Calculated properties

r2SCAN meta-GGA gives Ti4SnSi3 (titanium tin silicide) in P2_1/m, #11 a volume of the unit cell (16 atoms) of 258.2 Å³ and a volume per atom of 16.14 Å³.

r2SCAN meta-GGA gives Pd2GaAs (palladium gallium arsenide) in Pmn2_1, #31 a volume of the conventional unit cell (Z = 2) of 129.6 Å³.

r2SCAN meta-GGA predicts that Er3Ni6Al2 in Im-3m has a unit cell volume (Z = 4) of 681.1 Å³.

BLYP predicts that Pt2Si in I4/mmm has a volume of the unit cell of 99.84 Å³ and a number of formula units Z of 2.

r2SCAN meta-GGA predicts that Y3AsSe3 in Pm-3m has a volume of the conventional unit cell of 189.6 Å³ and a number of formula units Z of 1.

r2SCAN+rVV10 gives SrRhSi (strontium rhodium silicide) in P4/nmm, #129 a cell volume of 145.6 Å³ and a number of atoms in the cell of 6.

MACE-MPA-0 (machine-learned potential) predicts that Nb4FeSi in P4/mcc has a unit cell volume (Z = 2) of 195.4 Å³.

GGA-PBEsol predicts that CuAl2-type In2Ag has a unit-cell volume of 261.2 Å³ and a number of formula units Z of 4.

r2SCAN+rVV10 gives Nb3K3Si2O13 in P31c, #159 a unit cell volume of 564.9 Å³, a number of formula units Z of 2 and a volume per atom of 13.45 Å³.

MACE-MPA-0 (machine-learned potential) predicts that RhAl (rhodium aluminide) in P3m1, #156 has a unit-cell volume of 58.34 Å³ and a number of atoms in the cell of 4.

GGA-PBEsol gives theta-tantalum nitride a unit cell volume (Z = 1) of 21.26 Å³.

r2SCAN meta-GGA predicts that MgCdB4 (magnesium cadmium boride) in Pmmm, #47 has a unit cell volume of 61.97 Å³ and a number of formula units Z of 1.

r2SCAN meta-GGA gives BeTe (beryllium telluride) in Fm-3m, #225 a unit cell volume (Z = 4) of 154.8 Å³.

GGA-PBEsol gives Sc3PTe2 in I4/mmm a volume of the unit cell (Z = 2) of 269.3 Å³.

GGA-PBEsol predicts that Y6Ag4AlGa in I4/mmm has a conventional cell volume of 547.1 Å³, a number of atoms in the cell of 24 and a volume per atom of 22.80 Å³.

rigid-ion Morse (force field) gives SnGeSi2O8 in R3m a unit cell volume (hexagonal axes) of 742.4 Å³, a number of formula units Z of 3 and a volume per atom of 20.62 Å³.